Calculations on Sn2Zn2TeSSe2 [P3m1, No. 156] with DFT (r2SCAN) (remark: doubtful: the gap is so narrow that the bands may be crossed or inverted) yield a calculated energy band gap of 0.1 eV.

Calculations on Zr2ON2 [P1] with DFT (r2SCAN) yield a density of states effective mass for electrons of 0.72 m_e, a CB effective density of states at 300 K of 1.5e+19 cm^-3, an energy separation to the next conduction band of 0.63 eV, a mh of 1.7 m_e, a hole DOS mass mdh of 2.0 m_e and a valence-band effective DOS at 300 K of 7.3e+19 cm^-3.

Calculations on a K atom occupying a Cs lattice site in CsMgH3 [R-3m, No. 166] (on the 3a site, fractional coordinates 0, 0, 0) with DD-RSH-CAM yield a (+2/0) charge transition level above the VBM of 1.85 eV and a (+2/0) charge transition level below the CBM of 3.16 eV.

Calculations on NiPtIrO6 [P-31c, No. 163] with r2SCAN+U yield an elastic stiffness constant C11 of 303 GPa, an elastic stiffness constant C12 of 134 GPa, an elastic stiffness constant C13 of 106 GPa, an elastic stiffness constant C33 of 168 GPa, an elastic stiffness constant C44 of 76.6 GPa and an elastic stiffness constant C15 of -27.4 GPa.

Calculations on Li2ZrCl6 [R-3] with DFT (r2SCAN) yield a hole effective mass (harmonic mean over directions) of 1.827 m_e.

Calculations on CaB2O4 (101) covered by ScTaO4 (110) with r2SCAN+rVV10 yield a work per unit area to separate the interface into two free surfaces of 0.79 J m-2, a smallest cross-interface atomic separation of 1.50 Å and an interface dipole (ID) of 0.85 eV.

With DFT (r2SCAN), we obtain for Y2MnGa8 [P4/mmm, No. 123] a D(EF) of 0.32 per eV per atom.

With DFT (r2SCAN), we obtain for Heusler Ru2HfSn a vibrational free energy at 50 K of 31 meV atom⁻¹, a vibrational free energy at 100 K of 28 meV atom⁻¹, a vibrational free energy at 200 K of 11 meV atom⁻¹, a vibrational free energy at 298 K of -17 meV atom⁻¹, a vibrational free energy at 600 K of -147 meV atom⁻¹ and a vibrational free energy at 1000 K of -378 meV atom⁻¹.

Calculations on ZrCuSi2 [P4/nmm] with DFT (r2SCAN) yield a bare plasma frequency ωpl of 4.22 eV, an rms band velocity at the Fermi level of 5.43 ×10⁵ m/s, a bulk resistivity × electron mean free path of 15.9 ×10⁻¹⁶ Ω m², a smallest principal plasma frequency of 3.38 eV, a max. plasma freq. of 4.58 eV and a ρλ product along the best axis of 13.7 ×10⁻¹⁶ Ω m².

With DFT (PBEsol), we obtain for MnFe2PtNi2 [Pm, No. 6] a compression modulus of 182 GPa.

With r2SCAN+rVV10, we obtain for Y8Ge3AsTe4 [R-3m] an avg. Bader charge (Y) of 1.74 e, an avg. Bader charge (Ge) of -2.12 e, an avg. Bader charge (As) of -1.92 e and an avg. Bader charge (Te) of -1.41 e.

With DFT (r2SCAN), we obtain for In14BiSb [Amm2, No. 38] a formation energy of 0.0 eV per atom.